crystal & symmetry & method & remark & result \\
\hline
Sr(PF$_{6}$)$_{2}$ (strontium hexafluorophosphate) & P-4m2 & r2SCAN+rVV10 & - & unit cell volume (Z = 1) 204.1 Å³ \\
TiCuZnIn & F-43m & BEEF-vdW & - & unit cell volume 263.4 Å³; number of formula units Z 4 \\
Cd$_{2}$SeTe & R3m & PBE+D3 & - & unit cell volume (hexagonal axes) 380.4 Å³; number of formula units Z 3 \\
rhombohedral BiAlO$_{3}$ & - & r²SCAN & - & unit cell volume (hexagonal axes) 333.9 Å³; number of atoms in the cell 30 \\
MoRu$_{2}$Co & P-6m2 & MACE-MPA-0 (machine-learned potential) & - & unit cell volume 54.29 Å³; number of atoms in the cell 4; volume per atom 13.57 Å³ \\
Fe3GaN & Pm-3m & LAK & doubtful: a missing or small moment may come from starting with too little spin, or none & unit cell volume (5 atoms) 52.31 Å³; volume per atom 10.46 Å³ \\
γ-magnesium orthosilicate & - & DFT-LDA & - & unit cell volume (Z = 8) 513.3 Å³ \\
CaPb$_{2}$SnTe$_{4}$ & P2/m & GGA-PBEsol & - & unit cell volume (8 atoms) 259.7 Å³; volume per atom 32.46 Å³ \\
Cd$_{2}$SSe & Cm & Stillinger-Weber (force field) & - & unit cell volume 209.8 Å³; number of formula units Z 2; volume per atom 26.23 Å³ \\
Li$_{3}$CrF$_{6}$ & P2$_{1}$/c & r2SCAN+U & - & unit cell volume (Z = 2) 188.8 Å³ \\
BaTiPoO6 & P312 & HSE & - & unit cell volume 142.9 Å³; number of formula units Z 1 \\
Mg3Cd2ZnTe6 & P-4m2 & rev-vdW-DF2 & - & unit cell volume 410.4 Å³; number of atoms in the cell 12 \\
AsS (arsenic monosulfide) & C2/m & SCAN+rVV10 & doubtful: it relaxed to a cell whose proportions differ from the given one's by over 8% & unit cell volume (Z = 4) 195.5 Å³ \\
ZnNiRhO$_{4}$ & Imma & r2SCAN+U & - & unit cell volume 297.4 Å³; number of formula units Z 4; volume per atom 10.62 Å³ \\
Y3Co7Si2 & R-3m & r²SCAN & - & unit cell volume (hexagonal axes) 524.2 Å³; number of formula units Z 3 \\
SnO2 & P42/nmc & PET-MAD-S 1.6+D3(BJ) (machine-learned potential) & - & unit cell volume 67.93 Å³; number of atoms in the cell 6 \\
CuAgP$_{2}$Se$_{2}$ & Pmc2$_{1}$ & GGA-PBEsol & - & unit cell volume (Z = 2) 246.4 Å³; volume per atom 20.53 Å³ \\
Ti$_{4}$CN$_{3}$ & Cmmm & GGA-PBEsol & - & unit cell volume 151.0 Å³; number of formula units Z 2 \\
B1 scandium nitride & - & DFT-LDA & - & unit cell volume (8 atoms) 86.55 Å³; volume per atom 10.82 Å³ \\
LiMgCl$_{2}$Br & P2$_{1}$/m & r2SCAN+rVV10 & - & unit cell volume (Z = 2) 217.8 Å³ \\
ordered Cd$_{0.5}$Hg$_{0.5}$S$_{0.5}$Se$_{0.5}$ & P3m1 & PET-OMat-S (machine-learned potential) & - & unit cell volume 113.8 Å³; number of atoms in the cell 4; volume per atom 28.46 Å³ \\
Sr3Mg4Be2N6 & C2/m & r²SCAN & - & unit cell volume 390.3 Å³; number of formula units Z 2 \\
C10H11CoNO8 & P21 & r2SCAN+rVV10 & - & unit cell volume (Z = 2) 535.7 Å³ \\
ordered TaW$_{0.5}$Mo$_{0.5}$ & P4/mmm & r²SCAN & - & unit cell volume 66.81 Å³; number of atoms in the cell 4 \\